{"compound": "Ba2ZnF6", "space_group": "P21/c", "method": "r2SCAN shifted to the HSE06 gap", "direct absorption edge (α = 1 μm⁻¹) [eV]": 8.91, "theoretical energy difference ΔE (absorption onset minus band gap) [eV]": 1.12, "direct absorption edge (α = 10 μm⁻¹) [eV]": 9.42, "α_direct at λ = 589 nm [per μm]": 0.00, "photovoltaic efficiency limit of a 0.5 μm film from direct optical transitions [%]": 0.0}
{"compound": "CdC10N2H8Br2", "space_group": "Cmmm", "method": "r2SCAN+rVV10 shifted to the HSE06 gap", "direct absorption edge (α = 1 μm⁻¹) [eV]": 3.49, "theoretical energy difference ΔE (absorption onset minus band gap) [eV]": 0.45, "direct absorption edge (α = 10 μm⁻¹) [eV]": 4.57, "α_direct at λ = 589 nm [per μm]": 0.00, "photovoltaic efficiency limit of a 0.5 μm film from direct optical transitions [%]": 1.1}
{"compound": "MgAl2Se2S2", "space_group": "R-3m", "method": "r2SCAN+rVV10 shifted to the HSE06 gap", "direct absorption edge (α = 1 μm⁻¹) [eV]": 3.77, "theoretical energy difference ΔE (absorption onset minus band gap) [eV]": 0.48, "direct absorption edge (α = 10 μm⁻¹) [eV]": 4.70, "α_direct at λ = 589 nm [per μm]": 0.00, "photovoltaic efficiency limit of a 0.5 μm film from direct optical transitions [%]": 0.9}
{"compound": "BiReO4(OH)2", "space_group": "P1", "method": "r2SCAN shifted to the HSE06 gap", "direct absorption edge (α = 1 μm⁻¹) [eV]": 3.48, "theoretical energy difference ΔE (absorption onset minus band gap) [eV]": 0.03, "direct absorption edge (α = 10 μm⁻¹) [eV]": 3.73, "α_direct at λ = 589 nm [per μm]": 0.00, "photovoltaic efficiency limit of a 0.5 μm film from direct optical transitions [%]": 1.3}
{"compound": "C8H24F6N2Tc", "space_group": "R-3", "method": "r2SCAN+rVV10 shifted to the HSE06 gap", "direct absorption edge (α = 1 μm⁻¹) [eV]": 7.42, "theoretical energy difference ΔE (absorption onset minus band gap) [eV]": 2.87, "direct absorption edge (α = 10 μm⁻¹) [eV]": 7.57, "α_direct at λ = 589 nm [per μm]": 0.00, "photovoltaic efficiency limit of a 0.5 μm film from direct optical transitions [%]": 0.0}
{"compound": "NaScS2", "space_group": "R-3m", "method": "r2SCAN shifted to the HSE06 gap", "direct absorption edge (α = 1 μm⁻¹) [eV]": 3.68, "theoretical energy difference ΔE (absorption onset minus band gap) [eV]": 0.94, "direct absorption edge (α = 10 μm⁻¹) [eV]": 3.77, "α_direct at λ = 589 nm [per μm]": 0.00, "photovoltaic efficiency limit of a 0.5 μm film from direct optical transitions [%]": 0.4}
{"compound": "double perovskite NaHoNiWO6", "method": "r2SCAN+U shifted to the HSE06 gap", "remark": "4f levels left out", "direct absorption edge (α = 1 μm⁻¹) [eV]": 4.43, "theoretical energy difference ΔE (absorption onset minus band gap) [eV]": 0.08, "direct absorption edge (α = 10 μm⁻¹) [eV]": 4.70, "α_direct at λ = 589 nm [per μm]": 0.00, "photovoltaic efficiency limit of a 0.5 μm film from direct optical transitions [%]": 0.0}
{"compound": "LiGeSbF6", "space_group": "P3", "method": "r2SCAN+rVV10 shifted to the HSE06 gap", "direct absorption edge (α = 1 μm⁻¹) [eV]": 5.51, "theoretical energy difference ΔE (absorption onset minus band gap) [eV]": 0.16, "direct absorption edge (α = 10 μm⁻¹) [eV]": 5.88, "α_direct at λ = 589 nm [per μm]": 0.00, "photovoltaic efficiency limit of a 0.5 μm film from direct optical transitions [%]": 0.0}
{"compound": "CsLiTl2Br8", "space_group": "R32", "method": "r2SCAN+rVV10 shifted to the HSE06 gap", "direct absorption edge (α = 1 μm⁻¹) [eV]": 2.88, "theoretical energy difference ΔE (absorption onset minus band gap) [eV]": 0.12, "direct absorption edge (α = 10 μm⁻¹) [eV]": 3.14, "α_direct at λ = 589 nm [per μm]": 0.00, "photovoltaic efficiency limit of a 0.5 μm film from direct optical transitions [%]": 6.0}
{"compound": "K2NpO2Br4", "space_group": "C2/m", "method": "r2SCAN+rVV10 shifted to the HSE06 gap", "direct absorption edge (α = 1 μm⁻¹) [eV]": 3.35, "theoretical energy difference ΔE (absorption onset minus band gap) [eV]": 0.49, "direct absorption edge (α = 10 μm⁻¹) [eV]": 3.85, "α_direct at λ = 589 nm [per μm]": 0.00, "photovoltaic efficiency limit of a 0.5 μm film from direct optical transitions [%]": 1.7}
{"compound": "NaGdRe4O16·4H2O", "space_group": "P-4n2", "method": "r2SCAN shifted to the HSE06 gap", "direct absorption edge (α = 1 μm⁻¹) [eV]": 5.81, "theoretical energy difference ΔE (absorption onset minus band gap) [eV]": 0.05, "direct absorption edge (α = 10 μm⁻¹) [eV]": 5.81, "α_direct at λ = 589 nm [per μm]": 0.00, "photovoltaic efficiency limit of a 0.5 μm film from direct optical transitions [%]": 0.0}
{"compound": "KCuFe(PO4)2", "space_group": "P21/c", "method": "r2SCAN+U shifted to the HSE06 gap", "direct absorption edge (α = 1 μm⁻¹) [eV]": 3.86, "theoretical energy difference ΔE (absorption onset minus band gap) [eV]": 0.01, "direct absorption edge (α = 10 μm⁻¹) [eV]": 4.15, "α_direct at λ = 589 nm [per μm]": 0.00, "photovoltaic efficiency limit of a 0.5 μm film from direct optical transitions [%]": 0.1}
{"compound": "Ba2MnO3", "space_group": "C2/c", "method": "r2SCAN+U shifted to the HSE06 gap", "direct absorption edge (α = 1 μm⁻¹) [eV]": 3.53, "theoretical energy difference ΔE (absorption onset minus band gap) [eV]": 0.04, "direct absorption edge (α = 10 μm⁻¹) [eV]": 4.08, "α_direct at λ = 589 nm [per μm]": 0.00, "photovoltaic efficiency limit of a 0.5 μm film from direct optical transitions [%]": 1.1}
{"compound": "Mg2Ti3O8", "space_group": "C2/m", "method": "r2SCAN shifted to the HSE06 gap", "direct absorption edge (α = 1 μm⁻¹) [eV]": 4.43, "theoretical energy difference ΔE (absorption onset minus band gap) [eV]": 0.32, "direct absorption edge (α = 10 μm⁻¹) [eV]": 4.71, "α_direct at λ = 589 nm [per μm]": 0.00, "photovoltaic efficiency limit of a 0.5 μm film from direct optical transitions [%]": 0.0}
{"compound": "C8H16LiNO", "space_group": "P-1", "method": "r2SCAN+rVV10 shifted to the HSE06 gap", "direct absorption edge (α = 1 μm⁻¹) [eV]": 4.02, "theoretical energy difference ΔE (absorption onset minus band gap) [eV]": 0.13, "direct absorption edge (α = 10 μm⁻¹) [eV]": 4.19, "α_direct at λ = 589 nm [per μm]": 0.00, "photovoltaic efficiency limit of a 0.5 μm film from direct optical transitions [%]": 0.0}
{"compound": "Rb6HBr3Cl2", "space_group": "C2/m", "method": "r2SCAN+rVV10 shifted to the HSE06 gap", "direct absorption edge (α = 1 μm⁻¹) [eV]": 4.76, "theoretical energy difference ΔE (absorption onset minus band gap) [eV]": 0.16, "direct absorption edge (α = 10 μm⁻¹) [eV]": 5.09, "α_direct at λ = 589 nm [per μm]": 0.00, "photovoltaic efficiency limit of a 0.5 μm film from direct optical transitions [%]": 0.0}
{"compound": "YScBr6", "space_group": "C2", "method": "r2SCAN+rVV10 shifted to the HSE06 gap", "direct absorption edge (α = 1 μm⁻¹) [eV]": 4.54, "theoretical energy difference ΔE (absorption onset minus band gap) [eV]": 0.24, "direct absorption edge (α = 10 μm⁻¹) [eV]": 4.63, "α_direct at λ = 589 nm [per μm]": 0.00, "photovoltaic efficiency limit of a 0.5 μm film from direct optical transitions [%]": 0.0}
{"compound": "C11H12OS2", "space_group": "P-1", "method": "r2SCAN+rVV10 shifted to the HSE06 gap", "direct absorption edge (α = 1 μm⁻¹) [eV]": 3.54, "theoretical energy difference ΔE (absorption onset minus band gap) [eV]": 0.42, "direct absorption edge (α = 10 μm⁻¹) [eV]": 4.62, "α_direct at λ = 589 nm [per μm]": 0.00, "photovoltaic efficiency limit of a 0.5 μm film from direct optical transitions [%]": 1.5}
{"compound": "C30H30Er2N2O16", "space_group": "P-1", "method": "r2SCAN+rVV10 shifted to the HSE06 gap", "remark": "4f levels left out", "direct absorption edge (α = 1 μm⁻¹) [eV]": 4.44, "theoretical energy difference ΔE (absorption onset minus band gap) [eV]": 0.02, "direct absorption edge (α = 10 μm⁻¹) [eV]": 4.82, "α_direct at λ = 589 nm [per μm]": 0.00, "photovoltaic efficiency limit of a 0.5 μm film from direct optical transitions [%]": 0.0}
{"compound": "CeSeCl", "space_group": "P21/c", "method": "r2SCAN+rVV10 shifted to the HSE06 gap", "direct absorption edge (α = 1 μm⁻¹) [eV]": 3.24, "theoretical energy difference ΔE (absorption onset minus band gap) [eV]": 0.06, "direct absorption edge (α = 10 μm⁻¹) [eV]": 3.31, "α_direct at λ = 589 nm [per μm]": 0.00, "photovoltaic efficiency limit of a 0.5 μm film from direct optical transitions [%]": 2.0}
{"compound": "C30H20Co2N6O8", "space_group": "P-1", "method": "r2SCAN+rVV10 shifted to the HSE06 gap", "direct absorption edge (α = 1 μm⁻¹) [eV]": 3.25, "theoretical energy difference ΔE (absorption onset minus band gap) [eV]": 0.01, "direct absorption edge (α = 10 μm⁻¹) [eV]": 3.41, "α_direct at λ = 589 nm [per μm]": 0.00, "photovoltaic efficiency limit of a 0.5 μm film from direct optical transitions [%]": 1.7}
{"compound": "FrBe2F5", "space_group": "C2", "method": "r2SCAN shifted to the HSE06 gap", "direct absorption edge (α = 1 μm⁻¹) [eV]": 9.03, "theoretical energy difference ΔE (absorption onset minus band gap) [eV]": 0.21, "direct absorption edge (α = 10 μm⁻¹) [eV]": 10.11, "α_direct at λ = 589 nm [per μm]": 0.00, "photovoltaic efficiency limit of a 0.5 μm film from direct optical transitions [%]": 0.0}
{"compound": "La4MgSi3O13", "space_group": "P63", "method": "r2SCAN shifted to the HSE06 gap", "direct absorption edge (α = 1 μm⁻¹) [eV]": 6.64, "theoretical energy difference ΔE (absorption onset minus band gap) [eV]": 0.30, "direct absorption edge (α = 10 μm⁻¹) [eV]": 6.81, "α_direct at λ = 589 nm [per μm]": 0.00, "photovoltaic efficiency limit of a 0.5 μm film from direct optical transitions [%]": 0.0}
{"compound": "PbGa2I2Br2", "space_group": "C2/m", "method": "r2SCAN+rVV10 shifted to the HSE06 gap", "direct absorption edge (α = 1 μm⁻¹) [eV]": 2.88, "theoretical energy difference ΔE (absorption onset minus band gap) [eV]": 0.12, "direct absorption edge (α = 10 μm⁻¹) [eV]": 3.31, "α_direct at λ = 589 nm [per μm]": 0.00, "photovoltaic efficiency limit of a 0.5 μm film from direct optical transitions [%]": 5.6}